When rhombohedral Hg5Se4Te (R3m, #160) is calculated with DFT (r2SCAN), the lowest zone-center optical phonon frequency (negative if imaginary) is 14.86 cm^-1.
When rhombohedral Y2Sc2AlN5 (R-3m, #166) is calculated with PET-OMat-S (machine-learned potential), the lowest zone-center optical phonon frequency (negative if imaginary) is 86.39 cm^-1.
When trigonal SnB2O3Cl2 (P31m, #157) is calculated with rVV10, the lowest zone-center optical phonon frequency (negative if imaginary) is 50.23 cm^-1.
We ran SevenNet-0 (machine-learned potential) on cubic TaTiW2 (Fm-3m, #225) and found that its lowest zone-center optical phonon frequency (negative if imaginary) is 37.69 cm^-1.
When Lu3TlC (Pm-3m) (on the lattice of La3TlC) is calculated with rev-vdW-DF2, the lowest zone-center optical phonon frequency (negative if imaginary) is -36.17 cm^-1.
When trigonal AlPSnS (P3m1, #156) is calculated with vdW-DF3-opt1, the lowest zone-center optical phonon frequency (negative if imaginary) is 68.50 cm^-1.
We ran DFT-PBEsol on trigonal Al3PAs2 (P3m1, #156) (uniaxial strain ε = +1% along [1-100]) and found that its lowest zone-center optical phonon frequency (negative if imaginary) is 64.71 cm^-1, its direction-averaged lattice contribution to the thermal conductivity at 300 K is 45.84 W m⁻¹ K⁻¹, its lattice thermal conductivity perpendicular to the c axis at 300 K is 50.93 W m⁻¹ K⁻¹, its c-axis component of the lattice thermal conductivity tensor at 300 K is 35.66 W m⁻¹ K⁻¹ and its κl,avg (300 K, no isotope scattering) is 45.84 W m⁻¹ K⁻¹.
We ran SevenNet-l3i5 (machine-learned potential) on tetragonal Ti4ZrN4 (I4/m, #87) (at the lattice parameters of Hf4ZrN4) and found that its lowest zone-center optical phonon frequency (negative if imaginary) is 101.1 cm^-1.
We ran BEEF-vdW on trigonal RbKCd2Sb2 (P-3m1, #164) and found that its lowest zone-center optical phonon frequency (negative if imaginary) is 32.61 cm^-1.
When monoclinic BiSb3O8 (C2, #5) (biaxially strained by +3% in the (001) plane) is calculated with DFT-PBEsol, the lowest zone-center optical phonon frequency (negative if imaginary) is 48.39 cm^-1, the ⟨ε∞⟩ is 5.654 and the mean long-wavelength refractive index is 2.378.
When LiInTe2 (P-3m1) (+1.5% uniaxial strain along [11-20], other dimensions held) is calculated with DFT (r2SCAN), the lowest zone-center optical phonon frequency (negative if imaginary) is 80.76 cm^-1.
We ran PET-OMat-S (machine-learned potential) on Cd2PbS2Te (P3m1) and found that its lowest zone-center optical phonon frequency (negative if imaginary) is 19.36 cm^-1.
When trigonal Cs3FCl2 (P-3m1, #164) is calculated with DFT-PBEsol, the lowest zone-center optical phonon frequency (negative if imaginary) is 39.38 cm^-1, the ⟨ε∞⟩ is 2.524, the mean long-wavelength refractive index is 1.589 and the optical birefringence (extraordinary minus ordinary) is 0.016.
We ran PET-OMAD-S (machine-learned potential) on TaVSn2 (I4mm) (at 1 GPa) and found that its lowest zone-center optical phonon frequency (negative if imaginary) is 70.86 cm^-1.
We ran MACE-MPA-0 (machine-learned potential) on hexagonal Ba2AgCuSb2 (P-6m2, #187) (at the lattice parameters of Ba2AgCuAs2) and found that its lowest zone-center optical phonon frequency (negative if imaginary) is 57.22 cm^-1.
We ran DFT (r2SCAN) on SrCaO2 (P4/mmm) and found that its lowest zone-center optical phonon frequency (negative if imaginary) is 157.3 cm^-1, its direction-averaged lattice contribution to the thermal conductivity at 300 K is 8.339 W m⁻¹ K⁻¹, its lattice thermal conductivity perpendicular to the c axis at 300 K is 8.615 W m⁻¹ K⁻¹, its c-axis component of the lattice thermal conductivity tensor at 300 K is 7.785 W m⁻¹ K⁻¹ and its κl,avg (300 K, no isotope scattering) is 8.391 W m⁻¹ K⁻¹.